Task: estimate the r2SCAN+rVV10 result for melt-quenched amorphous Ge49Se22Te29 (remark: a learned potential made the glass).
Answer: phonon heat capacity C_v(500 K) in the harmonic approximation 0.273 kJ/(kg K) and phonon heat capacity C_v(600 K) in the harmonic approximation 0.275 kJ/(kg K)

Task: estimate the r2SCAN meta-GGA result for amorphous W60B40 (remark: a learned potential made the glass).
Answer: phonon heat capacity C_v(100 K) in the harmonic approximation 0.0975 kJ/(kg K), phonon heat capacity C_v(150 K) in the harmonic approximation 0.127 kJ/(kg K), phonon heat capacity C_v(200 K) in the harmonic approximation 0.148 kJ/(kg K), phonon heat capacity C_v(250 K) in the harmonic approximation 0.164 kJ/(kg K), phonon heat capacity C_v(300 K) in the harmonic approximation 0.175 kJ/(kg K) and phonon heat capacity C_v(400 K) in the harmonic approximation 0.190 kJ/(kg K)

Q: What does r2SCAN+rVV10 give for amorphous Si65B35 oxynitride with 65% N (remark: a learned potential made the glass)?
A: The phonon heat capacity C_v(100 K) in the harmonic approximation is 0.199 kJ/(kg K), the phonon heat capacity C_v(150 K) in the harmonic approximation is 0.354 kJ/(kg K), the phonon heat capacity C_v(200 K) in the harmonic approximation is 0.498 kJ/(kg K), the phonon heat capacity C_v(250 K) in the harmonic approximation is 0.627 kJ/(kg K), the phonon heat capacity C_v(300 K) in the harmonic approximation is 0.739 kJ/(kg K) and the phonon heat capacity C_v(400 K) in the harmonic approximation is 0.915 kJ/(kg K).

Task: estimate the r2SCAN+rVV10 result for amorphous Zr50Nb35Ti15 oxide (remark: a learned potential made the glass).
Answer: phonon heat capacity C_v(500 K) in the harmonic approximation 0.584 kJ/(kg K) and phonon heat capacity C_v(600 K) in the harmonic approximation 0.604 kJ/(kg K)

Q: What does r2SCAN meta-GGA give for a-Mo68Ni18P14 (remark: a learned potential made the glass)?
A: The phonon heat capacity C_v(500 K) in the harmonic approximation is 0.302 kJ/(kg K) and the phonon heat capacity C_v(600 K) in the harmonic approximation is 0.305 kJ/(kg K).

Q: What does r2SCAN meta-GGA give for melt-quenched amorphous Mg28N19Ti30Zr23 (remark: a learned potential made the glass; some cells are partly ordered)?
A: The phonon heat capacity C_v(100 K) in the harmonic approximation is 0.261 kJ/(kg K), the phonon heat capacity C_v(150 K) in the harmonic approximation is 0.362 kJ/(kg K), the phonon heat capacity C_v(200 K) in the harmonic approximation is 0.422 kJ/(kg K), the phonon heat capacity C_v(250 K) in the harmonic approximation is 0.460 kJ/(kg K), the phonon heat capacity C_v(300 K) in the harmonic approximation is 0.485 kJ/(kg K) and the phonon heat capacity C_v(400 K) in the harmonic approximation is 0.513 kJ/(kg K).

Q: What does r2SCAN+rVV10 give for melt-quenched amorphous Si0.76Ba0.17B0.07O1.795 (remark: a learned potential made the glass)?
A: The phonon heat capacity C_v(100 K) in the harmonic approximation is 0.239 kJ/(kg K), the phonon heat capacity C_v(150 K) in the harmonic approximation is 0.351 kJ/(kg K), the phonon heat capacity C_v(200 K) in the harmonic approximation is 0.442 kJ/(kg K), the phonon heat capacity C_v(250 K) in the harmonic approximation is 0.519 kJ/(kg K), the phonon heat capacity C_v(300 K) in the harmonic approximation is 0.583 kJ/(kg K) and the phonon heat capacity C_v(400 K) in the harmonic approximation is 0.681 kJ/(kg K).

Q: What does r2SCAN+rVV10 give for melt-quenched amorphous WO3/In2O3-doped SnO2 (13.8 mol% WO3 and 6.4 mol% In2O3) (remark: a learned potential made the glass)?
A: The phonon heat capacity C_v(100 K) in the harmonic approximation is 0.153 kJ/(kg K), the phonon heat capacity C_v(150 K) in the harmonic approximation is 0.227 kJ/(kg K), the phonon heat capacity C_v(200 K) in the harmonic approximation is 0.284 kJ/(kg K), the phonon heat capacity C_v(250 K) in the harmonic approximation is 0.327 kJ/(kg K), the phonon heat capacity C_v(300 K) in the harmonic approximation is 0.359 kJ/(kg K) and the phonon heat capacity C_v(400 K) in the harmonic approximation is 0.401 kJ/(kg K).

Q: What does r2SCAN+rVV10 give for melt-quenched amorphous Ge35Se65 (remark: a learned potential made the glass)?
A: The phonon heat capacity C_v(100 K) in the harmonic approximation is 0.216 kJ/(kg K), the phonon heat capacity C_v(150 K) in the harmonic approximation is 0.262 kJ/(kg K), the phonon heat capacity C_v(200 K) in the harmonic approximation is 0.286 kJ/(kg K), the phonon heat capacity C_v(250 K) in the harmonic approximation is 0.298 kJ/(kg K), the phonon heat capacity C_v(300 K) in the harmonic approximation is 0.306 kJ/(kg K) and the phonon heat capacity C_v(400 K) in the harmonic approximation is 0.314 kJ/(kg K).

Q: What does r2SCAN+rVV10 give for melt-quenched amorphous SiO2-B2O3-Y2O3 (25.7 mol% B2O3 and 21.3 mol% Y2O3, balance SiO2) (remark: a learned potential made the glass)?
A: The phonon heat capacity C_v(500 K) in the harmonic approximation is 0.795 kJ/(kg K) and the phonon heat capacity C_v(600 K) in the harmonic approximation is 0.844 kJ/(kg K).

Q: What does r2SCAN+rVV10 give for melt-quenched amorphous As13Sb17Te70 (remark: a learned potential made the glass)?
A: The phonon heat capacity C_v(500 K) in the harmonic approximation is 0.207 kJ/(kg K) and the phonon heat capacity C_v(600 K) in the harmonic approximation is 0.207 kJ/(kg K).

Task: estimate the r2SCAN+rVV10 result for melt-quenched amorphous As38Se37Te25 (remark: a learned potential made the glass).
Answer: phonon heat capacity C_v(100 K) in the harmonic approximation 0.205 kJ/(kg K), phonon heat capacity C_v(150 K) in the harmonic approximation 0.239 kJ/(kg K), phonon heat capacity C_v(200 K) in the harmonic approximation 0.254 kJ/(kg K), phonon heat capacity C_v(250 K) in the harmonic approximation 0.262 kJ/(kg K), phonon heat capacity C_v(300 K) in the harmonic approximation 0.267 kJ/(kg K) and phonon heat capacity C_v(400 K) in the harmonic approximation 0.272 kJ/(kg K)

Q: What does r2SCAN+rVV10 give for melt-quenched amorphous C26H24O6Si44 (mass density 2.116 g cm⁻³) (remark: a learned potential made the glass)?
A: The phonon heat capacity C_v(100 K) in the harmonic approximation is 0.231 kJ/(kg K), the phonon heat capacity C_v(150 K) in the harmonic approximation is 0.406 kJ/(kg K), the phonon heat capacity C_v(200 K) in the harmonic approximation is 0.568 kJ/(kg K), the phonon heat capacity C_v(250 K) in the harmonic approximation is 0.709 kJ/(kg K), the phonon heat capacity C_v(300 K) in the harmonic approximation is 0.827 kJ/(kg K) and the phonon heat capacity C_v(400 K) in the harmonic approximation is 1.00 kJ/(kg K).

Task: estimate the r2SCAN+rVV10 result for melt-quenched amorphous In2O3/SiO2-doped ZnO (17 mol% In2O3 and 5.8 mol% SiO2) (remark: a learned potential made the glass).
Answer: phonon heat capacity C_v(100 K) in the harmonic approximation 0.212 kJ/(kg K), phonon heat capacity C_v(150 K) in the harmonic approximation 0.300 kJ/(kg K), phonon heat capacity C_v(200 K) in the harmonic approximation 0.366 kJ/(kg K), phonon heat capacity C_v(250 K) in the harmonic approximation 0.414 kJ/(kg K), phonon heat capacity C_v(300 K) in the harmonic approximation 0.448 kJ/(kg K) and phonon heat capacity C_v(400 K) in the harmonic approximation 0.490 kJ/(kg K)

Q: What does r2SCAN+rVV10 give for melt-quenched amorphous Ge25Sn12Te63 (remark: a learned potential made the glass)?
A: The phonon heat capacity C_v(500 K) in the harmonic approximation is 0.219 kJ/(kg K) and the phonon heat capacity C_v(600 K) in the harmonic approximation is 0.220 kJ/(kg K).

Task: estimate the r2SCAN+rVV10 result for amorphous Ti71Al29 oxide (remark: a learned potential made the glass).
Answer: phonon heat capacity C_v(100 K) in the harmonic approximation 0.233 kJ/(kg K), phonon heat capacity C_v(150 K) in the harmonic approximation 0.391 kJ/(kg K), phonon heat capacity C_v(200 K) in the harmonic approximation 0.522 kJ/(kg K), phonon heat capacity C_v(250 K) in the harmonic approximation 0.623 kJ/(kg K), phonon heat capacity C_v(300 K) in the harmonic approximation 0.700 kJ/(kg K) and phonon heat capacity C_v(400 K) in the harmonic approximation 0.801 kJ/(kg K)

Task: estimate the r2SCAN+rVV10 result for melt-quenched amorphous C–H (60 at.% C and 40 at.% H, mass density 1.737 g cm⁻³) (remark: a learned potential made the glass).
Answer: phonon heat capacity C_v(100 K) in the harmonic approximation 0.255 kJ/(kg K), phonon heat capacity C_v(150 K) in the harmonic approximation 0.441 kJ/(kg K), phonon heat capacity C_v(200 K) in the harmonic approximation 0.630 kJ/(kg K), phonon heat capacity C_v(250 K) in the harmonic approximation 0.823 kJ/(kg K), phonon heat capacity C_v(300 K) in the harmonic approximation 1.02 kJ/(kg K) and phonon heat capacity C_v(400 K) in the harmonic approximation 1.38 kJ/(kg K)

Q: What does r2SCAN+rVV10 give for melt-quenched amorphous Zn0.59In0.41O1.205 (remark: a learned potential made the glass)?
A: The phonon heat capacity C_v(500 K) in the harmonic approximation is 0.481 kJ/(kg K) and the phonon heat capacity C_v(600 K) in the harmonic approximation is 0.494 kJ/(kg K).

Task: estimate the r2SCAN meta-GGA result for amorphous Co60Fe21Nb12Ta7 (remark: a learned potential made the glass).
Answer: phonon heat capacity C_v(500 K) in the harmonic approximation 0.343 kJ/(kg K) and phonon heat capacity C_v(600 K) in the harmonic approximation 0.346 kJ/(kg K)

Task: estimate the r2SCAN+rVV10 result for melt-quenched amorphous Sb47Se29Te24 (remark: a learned potential made the glass).
Answer: phonon heat capacity C_v(100 K) in the harmonic approximation 0.183 kJ/(kg K), phonon heat capacity C_v(150 K) in the harmonic approximation 0.204 kJ/(kg K), phonon heat capacity C_v(200 K) in the harmonic approximation 0.212 kJ/(kg K), phonon heat capacity C_v(250 K) in the harmonic approximation 0.217 kJ/(kg K), phonon heat capacity C_v(300 K) in the harmonic approximation 0.219 kJ/(kg K) and phonon heat capacity C_v(400 K) in the harmonic approximation 0.222 kJ/(kg K)

Task: estimate the r2SCAN+rVV10 result for melt-quenched amorphous As20Ge41Sn8Te31 (remark: a learned potential made the glass).
Answer: phonon heat capacity C_v(500 K) in the harmonic approximation 0.262 kJ/(kg K) and phonon heat capacity C_v(600 K) in the harmonic approximation 0.263 kJ/(kg K)

Task: estimate the r2SCAN+rVV10 result for melt-quenched amorphous Si0.93N0.07 (mass density 2.264 g cm⁻³) (remark: a learned potential made the glass).
Answer: phonon heat capacity C_v(100 K) in the harmonic approximation 0.289 kJ/(kg K), phonon heat capacity C_v(150 K) in the harmonic approximation 0.459 kJ/(kg K), phonon heat capacity C_v(200 K) in the harmonic approximation 0.584 kJ/(kg K), phonon heat capacity C_v(250 K) in the harmonic approximation 0.670 kJ/(kg K), phonon heat capacity C_v(300 K) in the harmonic approximation 0.729 kJ/(kg K) and phonon heat capacity C_v(400 K) in the harmonic approximation 0.800 kJ/(kg K)

Q: What does r2SCAN meta-GGA give for a-Ni18Ta71Ti11 (remark: a learned potential made the glass)?
A: The phonon heat capacity C_v(100 K) in the harmonic approximation is 0.122 kJ/(kg K), the phonon heat capacity C_v(150 K) in the harmonic approximation is 0.146 kJ/(kg K), the phonon heat capacity C_v(200 K) in the harmonic approximation is 0.157 kJ/(kg K), the phonon heat capacity C_v(250 K) in the harmonic approximation is 0.162 kJ/(kg K), the phonon heat capacity C_v(300 K) in the harmonic approximation is 0.165 kJ/(kg K) and the phonon heat capacity C_v(400 K) in the harmonic approximation is 0.169 kJ/(kg K).

Task: estimate the r2SCAN+rVV10 result for melt-quenched amorphous Ge5Sb17Se78 (remark: a learned potential made the glass).
Answer: phonon heat capacity C_v(500 K) in the harmonic approximation 0.286 kJ/(kg K) and phonon heat capacity C_v(600 K) in the harmonic approximation 0.287 kJ/(kg K)

Q: What does r2SCAN meta-GGA give for a-Co60P20Si5Zr15 (remark: a learned potential made the glass)?
A: The phonon heat capacity C_v(500 K) in the harmonic approximation is 0.423 kJ/(kg K) and the phonon heat capacity C_v(600 K) in the harmonic approximation is 0.428 kJ/(kg K).

Q: What does r2SCAN+rVV10 give for melt-quenched amorphous Al0.45Sr0.27Si0.23Ba0.05OxNy (N/(N+O) = 0.32) (remark: a learned potential made the glass)?
A: The phonon heat capacity C_v(500 K) in the harmonic approximation is 0.691 kJ/(kg K) and the phonon heat capacity C_v(600 K) in the harmonic approximation is 0.724 kJ/(kg K).

Task: estimate the r2SCAN+rVV10 result for melt-quenched amorphous Si0.64C0.2H0.08N0.08 (mass density 2.580 g cm⁻³) (remark: a learned potential made the glass).
Answer: phonon heat capacity C_v(100 K) in the harmonic approximation 0.229 kJ/(kg K), phonon heat capacity C_v(150 K) in the harmonic approximation 0.399 kJ/(kg K), phonon heat capacity C_v(200 K) in the harmonic approximation 0.544 kJ/(kg K), phonon heat capacity C_v(250 K) in the harmonic approximation 0.660 kJ/(kg K), phonon heat capacity C_v(300 K) in the harmonic approximation 0.751 kJ/(kg K) and phonon heat capacity C_v(400 K) in the harmonic approximation 0.875 kJ/(kg K)

Task: estimate the r2SCAN+rVV10 result for melt-quenched amorphous SiO2-P2O5-Al2O3 (15.7 mol% P2O5 and 10.1 mol% Al2O3, balance SiO2) (remark: a learned potential made the glass).
Answer: phonon heat capacity C_v(100 K) in the harmonic approximation 0.264 kJ/(kg K), phonon heat capacity C_v(150 K) in the harmonic approximation 0.413 kJ/(kg K), phonon heat capacity C_v(200 K) in the harmonic approximation 0.539 kJ/(kg K), phonon heat capacity C_v(250 K) in the harmonic approximation 0.646 kJ/(kg K), phonon heat capacity C_v(300 K) in the harmonic approximation 0.735 kJ/(kg K) and phonon heat capacity C_v(400 K) in the harmonic approximation 0.872 kJ/(kg K)

Task: estimate the r2SCAN+rVV10 result for melt-quenched amorphous BaO-SiO2-ZrO2-La2O3 (33 mol% SiO2, 24.2 mol% ZrO2 and 9.9 mol% La2O3, balance BaO) (remark: a learned potential made the glass).
Answer: phonon heat capacity C_v(100 K) in the harmonic approximation 0.195 kJ/(kg K), phonon heat capacity C_v(150 K) in the harmonic approximation 0.271 kJ/(kg K), phonon heat capacity C_v(200 K) in the harmonic approximation 0.328 kJ/(kg K), phonon heat capacity C_v(250 K) in the harmonic approximation 0.371 kJ/(kg K), phonon heat capacity C_v(300 K) in the harmonic approximation 0.404 kJ/(kg K) and phonon heat capacity C_v(400 K) in the harmonic approximation 0.448 kJ/(kg K)

Task: estimate the r2SCAN+rVV10 result for melt-quenched amorphous SnO2-GeO2-ZnO-Al2O3 (18.6 mol% GeO2, 9.3 mol% ZnO and 3.1 mol% Al2O3, balance SnO2) (remark: a learned potential made the glass).
Answer: phonon heat capacity C_v(100 K) in the harmonic approximation 0.165 kJ/(kg K), phonon heat capacity C_v(150 K) in the harmonic approximation 0.250 kJ/(kg K), phonon heat capacity C_v(200 K) in the harmonic approximation 0.318 kJ/(kg K), phonon heat capacity C_v(250 K) in the harmonic approximation 0.369 kJ/(kg K), phonon heat capacity C_v(300 K) in the harmonic approximation 0.408 kJ/(kg K) and phonon heat capacity C_v(400 K) in the harmonic approximation 0.458 kJ/(kg K)

Task: estimate the r2SCAN+rVV10 result for melt-quenched amorphous Si0.65C0.17N0.18 (mass density 2.502 g cm⁻³) (remark: a learned potential made the glass).
Answer: phonon heat capacity C_v(100 K) in the harmonic approximation 0.225 kJ/(kg K), phonon heat capacity C_v(150 K) in the harmonic approximation 0.397 kJ/(kg K), phonon heat capacity C_v(200 K) in the harmonic approximation 0.539 kJ/(kg K), phonon heat capacity C_v(250 K) in the harmonic approximation 0.651 kJ/(kg K), phonon heat capacity C_v(300 K) in the harmonic approximation 0.738 kJ/(kg K) and phonon heat capacity C_v(400 K) in the harmonic approximation 0.855 kJ/(kg K)

Q: What does r2SCAN+rVV10 give for melt-quenched amorphous Sb42Se35Te23 (remark: a learned potential made the glass)?
A: The phonon heat capacity C_v(500 K) in the harmonic approximation is 0.228 kJ/(kg K) and the phonon heat capacity C_v(600 K) in the harmonic approximation is 0.229 kJ/(kg K).